cubic GaSe (Fm3̄m) / DFT-PBEsol / unit cell volume: 160.2 Å³ / number of formula units Z: 4